Calculated properties

| Compound | Method | Work of separation [J/m²] | Shortest distance across [Å] | Interface dipole [eV] |
|---|---|---|---|---|
| Pmc21 ScAlN2(010) [wurtzite (10-10)] on P21 HfZrO4(001) [ferroelectric hafnia (100)] | r2SCAN+rVV10 | 2.15 | 2.05 | -2.19 |
| cubic MgS(100) with a brownmillerite-type Ca2Al2O5(110) overlayer | r2SCAN+rVV10 | 0.987 | 1.94 | -0.325 |